First-principles data

## CaRuRhB₂ (No. 119)
r2SCAN results
unscreened plasma energy of the conduction electrons: 4.11 eV
lowest principal unscreened plasma frequency: 2.79 eV
energy of the lowest-lying plasmon: 14.48 eV
solar absorptance at zero transmittance: 61 %
T_lum (film thickness 10 nm): 35 %
width of the hyperbolic frequency range: 0.00 eV

## Ca₃Zr₂O₇ (311) (No. 63), top layer a half-occupied layer of O, then 2 Ca, a half-occupied layer of O and O
r2SCAN results
Δz of surface O (positive away from the slab center): -0.12 Å

## RhSn3 (Cmce)
r2SCAN results
total magnetic moment per atom: 0.00 μB per atom

## TlPt₂S₃ (No. 166)
r²SCAN+rVV10 results
E_above_hull: 6 meV atom⁻¹
E_coh: 4.49 eV/atom
D_calc: 8.76 g/cm^3
formation energy with SOC: -0.488 eV/atom

## SrRhCuH₆ (No. 149)
r2SCAN results
electron DOS effective mass: 1.1 m0
effective density of states at the conduction band edge at 300 K: 3.1e+19 per cm³
ΔE to next CB: 2.89 eV
hole mass: 0.60 m0
hole DOS effective mass: 0.95 m0
effective density of states at the valence band edge at 300 K: 2.3e+19 per cm³

## Mg₉Pd₁₁Ga₄ (No. 65)
r2SCAN results
formation energy from the elements: -0.67 eV/atom

## FeRu₂Ir₆ (No. 12)
r2SCAN results
mean atoms-in-molecules (AIM) charge on Fe: 0.76 e
mean atoms-in-molecules (AIM) charge on Ru: 0.24 e
mean atoms-in-molecules (AIM) charge on Ir: -0.20 e

## IrAgZn₂ (No. 123)
r2SCAN results
bulk modulus B: 142 GPa

## ZnSe₂O₅ (zinc diselenite) (No. 60), fluorine at the oxygen position, Wyckoff position 4c at (0, 0.43, 0.25), chemical potentials set by the host's decomposition phases
r²SCAN with HSE06 band edges results
E_form at the VBM (q = +1): -0.93 eV
E_form at the VBM (q = 0): 1.53 eV
E_form at the VBM (q = -1): 4.09 eV

## C₂H₆Se₆ (No. 14)
PBEsol+D3(BJ) results
calculated E_g: 0.65 eV

## KGeClF₂ (No. 11)
HSE06 results
calculated direct band gap: 4.71 eV
calculated band gap in the presence of spin-orbit coupling: 4.66 eV

## Ni₂Sb₃ (No. 194)
r2SCAN results
volume: 19.8 Å^3/atom

## MoSeTe/MoₓW₁₋ₓS₂ (x = 0.5) vdW heterojunction
r²SCAN+rVV10 with HSE06 band edges results
conduction band offset ΔE_c (positive if lower in Mo₀.₅W₀.₅S₂): 0.555 eV

## Ba₂TiAs₃ (No. 63)
r²SCAN+rVV10 results
hydrostatic bulk modulus: 49.7 GPa

## tetragonal bismuth oxide iodide (No. 129)
r²SCAN+rVV10 results
Bi-projected mean phonon frequency: 91 cm-1
O-projected mean phonon frequency: 352 cm-1
I-projected mean phonon frequency: 79 cm-1

## NaTl2MnBr6 (P-1)
HSE06 results
calculated E_g: 1.00 eV

## C12H8CdN8 (C2/c)
r²SCAN+rVV10 results
mean atoms-in-molecules (AIM) charge on Cd: 1.30 e
mean atoms-in-molecules (AIM) charge on C: 0.17 e
mean atoms-in-molecules (AIM) charge on N: -0.52 e
mean atoms-in-molecules (AIM) charge on H: 0.10 e

## KNaGdTaO₅ (No. 129)
r2SCAN results
elastic shear modulus: 42.6 GPa
elastic modulus (E): 110 GPa
ν: 0.29
D_calc: 6.05 g/cm^3
hydrostatic bulk modulus: 84.7 GPa
elastic anisotropy (universal index): 0.78

## Ni₆ZnAl₅ (No. 65)
r2SCAN results
ρλ along the worst axis: 8.31 ×10⁻¹⁶ Ω m²

## LaAgAl4 (C2/m)
r2SCAN results
reflectance at a wavelength of 450 nm: 61 %
reflectance at a wavelength of 550 nm: 65 %
reflectance at a wavelength of 633 nm: 66 %
reflectance at a wavelength of 650 nm: 66 %

## Bi₂NpO₆ (No. 58)
HSE06 results
calculated direct band gap: 3.05 eV

## YMg₂Si₂ (No. 139)
r2SCAN results
4d-projected electron count per Y site in the occupied bands: 2.3
centre of gravity of the occupied Y 4d states with respect to the Fermi energy: -2.23 eV
3p-projected electron count per Si site in the occupied bands: 3.6
centre of gravity of the occupied Si 3p states with respect to the Fermi energy: -3.12 eV

## K₄ZnAs₂ (No. 166), potassium vacancy, 6c lattice site at (0, 0, 0.21) in reduced coordinates
r²SCAN+rVV10 with HSE06 band edges results
remark: further charges may be stable
acceptor level (0/−) above E_v: 0.71 eV
acceptor level (0/−) below E_c: 0.72 eV

## Al2Se3 (Cc), As on Se's site, site 4a at 0.36 0.41 0.12, in the growth that favours it most
r²SCAN with HSE06 band edges results
remark: further charges may be stable
E_form (E_F at midgap): 0.45 eV